First-principles data

r2SCAN+rVV10 gives Ag3BrCl3 (space group P2_1/m) an ε2^inter(0.5 eV) of 8.1, an ε2^inter(0.75 eV) of 27, an ε2^inter(1 eV) of 8.4, an ε2^inter(1.25 eV) of 2.8, an ε2^inter(1.5 eV) of 1.6 and an ε2^inter(2 eV) of 0.36. r2SCAN predicts that ScNi2In (space group Pmma) has an ε2^inter(3 eV) of 13 and an ε2^inter(5 eV) of 6.6. r2SCAN predicts that YScPt4Si2 (space group Amm2) has an ε2^inter(0.5 eV) of 16, an ε2^inter(0.75 eV) of 14, an ε2^inter(1 eV) of 12, an ε2^inter(1.25 eV) of 16, an ε2^inter(1.5 eV) of 17 and an ε2^inter(2 eV) of 19. r2SCAN predicts that Mg3Rh4Ge (space group I4/mmm) has an ε2^inter(3 eV) of 10 and an ε2^inter(5 eV) of 7.3. r2SCAN gives CaCuGe3 (space group C2/m) an ε2^inter(3 eV) of 16 and an ε2^inter(5 eV) of 7.7. r2SCAN gives MnRh2Ir (space group P4/mmm) an ε2^inter(0.5 eV) of 196, an ε2^inter(0.75 eV) of 100, an ε2^inter(1 eV) of 71, an ε2^inter(1.25 eV) of 56, an ε2^inter(1.5 eV) of 44 and an ε2^inter(2 eV) of 32. r2SCAN predicts that UNpMnFe (space group F-43m) has an ε2^inter(3 eV) of 23 and an ε2^inter(5 eV) of 15. r2SCAN gives TiPd5Ge (space group P4/mmm) an ε2^inter(0.5 eV) of 14, an ε2^inter(0.75 eV) of 24, an ε2^inter(1 eV) of 31, an ε2^inter(1.25 eV) of 39, an ε2^inter(1.5 eV) of 39 and an ε2^inter(2 eV) of 41. r2SCAN gives Mg2Zn3Ga4 (space group Fmmm) an ε2^inter(0.5 eV) of 163, an ε2^inter(0.75 eV) of 115, an ε2^inter(1 eV) of 90, an ε2^inter(1.25 eV) of 70, an ε2^inter(1.5 eV) of 51 and an ε2^inter(2 eV) of 24. r2SCAN gives Sr2Pt4Al3Ge (space group P-4m2) an ε2^inter(3 eV) of 6.0 and an ε2^inter(5 eV) of 4.8. r2SCAN predicts that Ca5ZnPb3 (space group P6_3/mcm) has an ε2^inter(3 eV) of 8.8 and an ε2^inter(5 eV) of 5.4. r2SCAN predicts that MgAg6Au5 (space group C2/m) has an ε2^inter(0.5 eV) of 109, an ε2^inter(0.75 eV) of 36, an ε2^inter(1 eV) of 16, an ε2^inter(1.25 eV) of 9.8, an ε2^inter(1.5 eV) of 6.0 and an ε2^inter(2 eV) of 2.6. r2SCAN predicts that Hf3C2N (space group P-3m1) has an ε2^inter(0.5 eV) of 0.57, an ε2^inter(0.75 eV) of 18, an ε2^inter(1 eV) of 16, an ε2^inter(1.25 eV) of 7.1, an ε2^inter(1.5 eV) of 6.2 and an ε2^inter(2 eV) of 5.0. r2SCAN gives Sc3Ag4Ga2 (space group C2/m) an ε2^inter(0.5 eV) of 70, an ε2^inter(0.75 eV) of 41, an ε2^inter(1 eV) of 31, an ε2^inter(1.25 eV) of 24, an ε2^inter(1.5 eV) of 18 and an ε2^inter(2 eV) of 13. r2SCAN gives La3Cu2In7 (space group Cmmm) an ε2^inter(0.5 eV) of 59, an ε2^inter(0.75 eV) of 47, an ε2^inter(1 eV) of 43, an ε2^inter(1.25 eV) of 29, an ε2^inter(1.5 eV) of 24 and an ε2^inter(2 eV) of 19. r2SCAN predicts that Ca2Au3In4 (space group Pnma) has an ε2^inter(0.5 eV) of 82, an ε2^inter(0.75 eV) of 59, an ε2^inter(1 eV) of 44, an ε2^inter(1.25 eV) of 32, an ε2^inter(1.5 eV) of 26 and an ε2^inter(2 eV) of 21. r2SCAN predicts that V5Ru2Rh (space group I4/mmm) has an ε2^inter(0.5 eV) of 101, an ε2^inter(0.75 eV) of 57, an ε2^inter(1 eV) of 48, an ε2^inter(1.25 eV) of 44, an ε2^inter(1.5 eV) of 36 and an ε2^inter(2 eV) of 37. r2SCAN predicts that Sr2Pd3Ag (space group R-3m) has an ε2^inter(3 eV) of 10 and an ε2^inter(5 eV) of 4.9. r2SCAN predicts that LaGa3Ge (space group Cmcm) has an ε2^inter(0.5 eV) of 86, an ε2^inter(0.75 eV) of 60, an ε2^inter(1 eV) of 58, an ε2^inter(1.25 eV) of 46, an ε2^inter(1.5 eV) of 38 and an ε2^inter(2 eV) of 26. r2SCAN gives Au2GaAl6 (space group Immm) an ε2^inter(3 eV) of 37 and an ε2^inter(5 eV) of 5.9. r2SCAN gives VRh4Zn2In (space group P4/mmm) an ε2^inter(3 eV) of 20 and an ε2^inter(5 eV) of 6.8. r2SCAN predicts that Sr2NiAl4Ge2 (space group I4/mmm) has an ε2^inter(3 eV) of 19 and an ε2^inter(5 eV) of 7.5. r2SCAN gives Ag2Au3Zn7 (space group P2/m) an ε2^inter(0.5 eV) of 53, an ε2^inter(0.75 eV) of 21, an ε2^inter(1 eV) of 20, an ε2^inter(1.25 eV) of 23, an ε2^inter(1.5 eV) of 25 and an ε2^inter(2 eV) of 24. r2SCAN predicts that Mg7Pd2Zn (space group P3m1) has an ε2^inter(0.5 eV) of 119, an ε2^inter(0.75 eV) of 56, an ε2^inter(1 eV) of 32, an ε2^inter(1.25 eV) of 19, an ε2^inter(1.5 eV) of 12 and an ε2^inter(2 eV) of 16. r2SCAN gives La3Ir2Ga4 (space group C2/m) an ε2^inter(3 eV) of 13 and an ε2^inter(5 eV) of 8.3. r2SCAN gives Ca2Ga7Al (space group P-4m2) an ε2^inter(3 eV) of 22 and an ε2^inter(5 eV) of 5.4. r2SCAN+U gives YCu3Rh4O12 (space group Im-3) an ε2^inter(3 eV) of 8.2 and an ε2^inter(5 eV) of 5.6. r2SCAN gives Sc2NiGe2 (space group P4/mbm) an ε2^inter(3 eV) of 13 and an ε2^inter(5 eV) of 9.2. r2SCAN gives Pd5BiTe (space group P4/mmm) an ε2^inter(0.5 eV) of 44, an ε2^inter(0.75 eV) of 32, an ε2^inter(1 eV) of 22, an ε2^inter(1.25 eV) of 24, an ε2^inter(1.5 eV) of 25 and an ε2^inter(2 eV) of 14. r2SCAN predicts that Y4RhSb (space group P2_1/m) has an ε2^inter(0.5 eV) of 51, an ε2^inter(0.75 eV) of 37, an ε2^inter(1 eV) of 30, an ε2^inter(1.25 eV) of 24, an ε2^inter(1.5 eV) of 16 and an ε2^inter(2 eV) of 13. r2SCAN gives ZrTiNi (space group Pnma) an ε2^inter(0.5 eV) of 60, an ε2^inter(0.75 eV) of 43, an ε2^inter(1 eV) of 39, an ε2^inter(1.25 eV) of 33, an ε2^inter(1.5 eV) of 27 and an ε2^inter(2 eV) of 21. r2SCAN gives Sc4SiTe3 (space group I4/mmm) an ε2^inter(0.5 eV) of 8.4, an ε2^inter(0.75 eV) of 14, an ε2^inter(1 eV) of 8.3, an ε2^inter(1.25 eV) of 7.3, an ε2^inter(1.5 eV) of 7.8 and an ε2^inter(2 eV) of 9.6.